Crystal; Space group; System; Method; Remark; Result
C14H12CdN8S2; P-1; mobile electrons; HSE06+SOC; The electrons are so heavy that they may hop rather than move in bands, which the calculation assumes; "S (600 K, doping 1e+18 cm⁻³) -738 uV/K; S (600 K, doping 1e+19 cm⁻³) -539 uV/K; S (600 K, doping 1e+20 cm⁻³) -340 uV/K; S (600 K, doping 1e+21 cm⁻³) -132 uV/K"
BiSrO3; C2/c; p-type transport; HSE06+SOC; -; "S (600 K, doping 1e+18 cm⁻³) 724 uV/K; S (600 K, doping 1e+19 cm⁻³) 525 uV/K; S (600 K, doping 1e+20 cm⁻³) 326 uV/K; S (600 K, doping 1e+21 cm⁻³) 124 uV/K"
Au2ZnF8; P2_1/c; p-type transport; r2SCAN+SOC; The holes are so heavy that they may hop rather than move in bands, which the calculation assumes; "S (600 K, doping 1e+18 cm⁻³) 853 uV/K; S (600 K, doping 1e+19 cm⁻³) 654 uV/K; S (600 K, doping 1e+20 cm⁻³) 456 uV/K; S (600 K, doping 1e+21 cm⁻³) 257 uV/K"
SnGaZnSb3; Imm2; mobile electrons; r2SCAN+SOC; The undoped crystal's own electrons and holes change the coefficient by 10 μV/K or more up to 10¹⁹ per cm³ at 300 K, up to 10¹⁹ at 600 K and up to 10²⁰ at 900 K, and the second set's often at heavier doping and lower temperature too. Those values hang on the gap, and on giving electrons and holes the same relaxation time. r2SCAN can close a real gap; "S (600 K, doping 1e+18 cm⁻³) -113 uV/K; S (600 K, doping 1e+19 cm⁻³) -154 uV/K; S (600 K, doping 1e+20 cm⁻³) -139 uV/K"